Calculations on Rb$_{2}$SnBr$_{2}$Cl$_{4}$ in I4/mmm, tetragonal with PET-OMat-S+D3(BJ) (machine-learned potential) yield a formation energy from the elements of -1.7 eV atom⁻¹. Calculations on the point defect V$_{\mathrm{N}}^{×}$ (site 3 of 9) in bismuth nitride BiN$_{9}$ in P-1, triclinic (40-atom cell) with DFT-LDA yield a calculated widest band gap in the vicinity of the Fermi level of 1.926 eV and a calculated electronic gap between occupied and empty levels of 0.000 eV. With r2SCAN+rVV10, we obtain for Am$_{2}$Bi intermetallic in I4/mmm, tetragonal a 6d orbital population per Am atom (occupied states) of 1.8, a 5f orbital population per Am atom (occupied states) of 6.7, a centroid of the occupied Am 5f PDOS (E$_{F}$ = 0) of -0.79 eV, a 6s orbital population per Bi atom (occupied states) of 1.4, a centroid of the occupied Bi 6s PDOS (E$_{F}$ = 0) of -10.83 eV and a 6p orbital population per Bi atom (occupied states) of 3.4. With r2SCAN+U, we obtain for Ba3NiOs2O9 in P-3m1 a Ni-projected spin moment magnitude from a calculation with spin-orbit coupling of 1.75 Bohr magnetons and an Os-projected spin moment magnitude from a calculation with spin-orbit coupling of 1.13 Bohr magnetons. With LAK, we obtain for the strontium lanthanum lead oxide SrLa$_{2}$PbO$_{6}$ in R-3, rhombohedral a volume per atom of 17 Å³/atom. Calculations on antiperovskite Ti$_{3}$InN with DFT (r2SCAN) yield a high-frequency edge of the phonon DOS of 617 cm-1, an average phonon wavenumber of 258 cm-1, a Debye temperature from the first moment of the phonon density of states of 496 K, a largest phonon band gap of 114 cm-1, a zero-point vibrational energy of 48.1 meV/atom and a specific heat at constant volume at 298 K of 0.393 J/(g K). With r2SCAN with HSE06 band edges, we obtain for Co on Mg's site in MgGeTeO6 in P-31c a (2+/1+) defect level above the top of the valence band of 0.58 eV, a (2+/1+) defect level below the bottom of the conduction band of 4.14 eV, a (1+/0) defect level above the top of the valence band of 1.67 eV and a (1+/0) defect level below the bottom of the conduction band of 3.06 eV. Calculations on RbMnTe2 in I-4m2 with r2SCAN+rVV10 yield a Mn-projected spin moment magnitude from a calculation with spin-orbit coupling of 4.14 Bohr magnetons and a spin contribution to the total magnetic moment with SOC of 4.04 μB per formula unit. With hybrid DFT (HSE06), we obtain for the cesium manganese scandium chloride CsMnScCl$_{6}$ in P312, trigonal a calculated smallest direct gap of 4.66 eV. Calculations on PuTiO5 in C2/m with DFT (r2SCAN) yield a volume per atom of 13 Å³/atom. Calculations on the point defect Al$_{\mathrm{Ge}}$ in Al$_{4}$GeO$_{8}$ in C2/m, monoclinic with r2SCAN with HSE06 band edges (remark: further charges may be stable) yield a 0–0 transition energy for electron capture starting from charge state 0 of 4.01 eV, a Franck–Condon relaxation energy on electron trapping by the 0 charge state of 1.39 eV, a mean phonon energy ħω for electron capture at q = 0 of 78 meV, a lower bound on the electron–phonon coupling strength (Huang–Rhys S) for electron capture at defect charge 0 of 17.8, a classical activation energy for non-radiative electron capture by a centre of charge 0 of 1.24 eV and a PL band maximum ħω_max for radiative capture of a CBM electron in charge state 0 of 2.62 eV. Calculations on a-Hf$_{0.74}$Si$_{0.19}$Al$_{0.07}$O$_{0.82}$N$_{0.76}$ with r2SCAN+rVV10 (remark: a learned potential made the glass) yield an electronic dielectric constant ε$_{el}$ of 5.21 and a static permittivity ε$_{s}$ of 19.3.